First-principles data

melt-quenched amorphous Ge-Te-Se (33 at.% Te and 24 at.% Se, balance Ge) by r2SCAN+rVV10 (remark: a learned potential made the glass; this method failed its lab check; its conductivities tend to be low) -> harmonic (Allen-Feldman) thermal conductivity at 600 K 0.160 W/m·K
melt-quenched amorphous Lu-doped La2O3 (23 cation % Lu) by r2SCAN+rVV10 (remark: a learned potential made the glass; this method failed its lab check; its conductivities tend to be low) -> harmonic (Allen-Feldman) thermal conductivity at 600 K 0.775 W/m·K
melt-quenched amorphous Sb-Te-Ge (35 at.% Te and 22 at.% Ge, balance Sb) by r2SCAN+rVV10 (remark: a learned potential made the glass; this method failed its lab check; its conductivities tend to be low) -> harmonic (Allen-Feldman) thermal conductivity at 600 K 0.162 W/m·K
melt-quenched amorphous indium tin aluminum oxide (Sn/(In+Sn+Al) = 0.32, Al/(In+Sn+Al) = 0.25) by r2SCAN+rVV10 (remark: a learned potential made the glass; this method failed its lab check; its conductivities tend to be low) -> harmonic (Allen-Feldman) thermal conductivity at 600 K 0.920 W/m·K
amorphous Hf59La32Sr9 oxide by r2SCAN+rVV10 (remark: a learned potential made the glass; this method failed its lab check; its conductivities tend to be low) -> harmonic (Allen-Feldman) thermal conductivity at 100 K 0.401 W/m·K, harmonic (Allen-Feldman) thermal conductivity at 150 K 0.535 W/m·K, harmonic (Allen-Feldman) thermal conductivity at 200 K 0.630 W/m·K, harmonic (Allen-Feldman) thermal conductivity at 250 K 0.696 W/m·K, harmonic (Allen-Feldman) thermal conductivity at 400 K 0.796 W/m·K, harmonic (Allen-Feldman) thermal conductivity at 500 K 0.826 W/m·K
melt-quenched amorphous zirconium tantalum yttrium oxide (Ta/(Zr+Ta+Y) = 0.35, Y/(Zr+Ta+Y) = 0.12) by r2SCAN+rVV10 (remark: a learned potential made the glass; this method failed its lab check; its conductivities tend to be low) -> harmonic (Allen-Feldman) thermal conductivity at 600 K 1.01 W/m·K
amorphous Hf32Te68 oxide by r2SCAN+rVV10 (remark: a learned potential made the glass; this method failed its lab check; its conductivities tend to be low) -> harmonic (Allen-Feldman) thermal conductivity at 100 K 0.281 W/m·K, harmonic (Allen-Feldman) thermal conductivity at 150 K 0.366 W/m·K, harmonic (Allen-Feldman) thermal conductivity at 200 K 0.428 W/m·K, harmonic (Allen-Feldman) thermal conductivity at 250 K 0.474 W/m·K, harmonic (Allen-Feldman) thermal conductivity at 400 K 0.550 W/m·K, harmonic (Allen-Feldman) thermal conductivity at 500 K 0.574 W/m·K
melt-quenched amorphous Te-Ge (48 at.% Ge, balance Te) by r2SCAN+rVV10 (remark: a learned potential made the glass; this method failed its lab check; its conductivities tend to be low) -> harmonic (Allen-Feldman) thermal conductivity at 600 K 0.178 W/m·K
melt-quenched amorphous Se-Sb-Ge (31 at.% Sb and 7 at.% Ge, balance Se) by r2SCAN+rVV10 (remark: a learned potential made the glass; this method failed its lab check; its conductivities tend to be low) -> harmonic (Allen-Feldman) thermal conductivity at 600 K 0.165 W/m·K
melt-quenched amorphous tantalum hafnium oxide (Ta0.91Hf0.09O2.455) by r2SCAN+rVV10 (remark: a learned potential made the glass; this method failed its lab check; its conductivities tend to be low) -> harmonic (Allen-Feldman) thermal conductivity at 600 K 0.807 W/m·K
melt-quenched amorphous niobium silicon titanium oxide (Nb0.78Si0.15Ti0.07O2.39) by r2SCAN+rVV10 (remark: a learned potential made the glass; the cells have voids; this method failed its lab check; its conductivities tend to be low) -> harmonic (Allen-Feldman) thermal conductivity at 100 K 0.375 W/m·K, harmonic (Allen-Feldman) thermal conductivity at 150 K 0.504 W/m·K, harmonic (Allen-Feldman) thermal conductivity at 200 K 0.594 W/m·K, harmonic (Allen-Feldman) thermal conductivity at 250 K 0.659 W/m·K, harmonic (Allen-Feldman) thermal conductivity at 400 K 0.774 W/m·K, harmonic (Allen-Feldman) thermal conductivity at 500 K 0.813 W/m·K
melt-quenched amorphous Te-As-Ge-Sb (29 at.% As, 22 at.% Ge and 10 at.% Sb, balance Te) by r2SCAN+rVV10 (remark: a learned potential made the glass; this method failed its lab check; its conductivities tend to be low) -> harmonic (Allen-Feldman) thermal conductivity at 100 K 0.137 W/m·K, harmonic (Allen-Feldman) thermal conductivity at 150 K 0.143 W/m·K, harmonic (Allen-Feldman) thermal conductivity at 200 K 0.145 W/m·K, harmonic (Allen-Feldman) thermal conductivity at 250 K 0.146 W/m·K, harmonic (Allen-Feldman) thermal conductivity at 400 K 0.148 W/m·K, harmonic (Allen-Feldman) thermal conductivity at 500 K 0.148 W/m·K
melt-quenched amorphous zirconium barium oxide (Zr0.83Ba0.17O1.83) by r2SCAN+rVV10 (remark: a learned potential made the glass; this method failed its lab check; its conductivities tend to be low) -> harmonic (Allen-Feldman) thermal conductivity at 600 K 0.953 W/m·K
melt-quenched amorphous zirconium titanium aluminum hafnium oxide (Ti/(Zr+Ti+Al+Hf) = 0.28, Al/(Zr+Ti+Al+Hf) = 0.26, Hf/(Zr+Ti+Al+Hf) = 0.15) by r2SCAN+rVV10 (remark: a learned potential made the glass; this method failed its lab check; its conductivities tend to be low) -> harmonic (Allen-Feldman) thermal conductivity at 100 K 0.444 W/m·K, harmonic (Allen-Feldman) thermal conductivity at 150 K 0.660 W/m·K, harmonic (Allen-Feldman) thermal conductivity at 200 K 0.824 W/m·K, harmonic (Allen-Feldman) thermal conductivity at 250 K 0.944 W/m·K, harmonic (Allen-Feldman) thermal conductivity at 400 K 1.14 W/m·K, harmonic (Allen-Feldman) thermal conductivity at 500 K 1.20 W/m·K
amorphous Al70Si30 oxynitride with 25% N by r2SCAN+rVV10 (remark: a learned potential made the glass; this method failed its lab check; its conductivities tend to be low) -> harmonic (Allen-Feldman) thermal conductivity at 600 K 1.63 W/m·K
melt-quenched amorphous silicon barium oxide (Si0.9Ba0.1O1.9) by r2SCAN+rVV10 (remark: a learned potential made the glass; this method failed its lab check; its conductivities tend to be low) -> harmonic (Allen-Feldman) thermal conductivity at 100 K 0.428 W/m·K, harmonic (Allen-Feldman) thermal conductivity at 150 K 0.590 W/m·K, harmonic (Allen-Feldman) thermal conductivity at 200 K 0.704 W/m·K, harmonic (Allen-Feldman) thermal conductivity at 250 K 0.787 W/m·K, harmonic (Allen-Feldman) thermal conductivity at 400 K 0.936 W/m·K, harmonic (Allen-Feldman) thermal conductivity at 500 K 0.991 W/m·K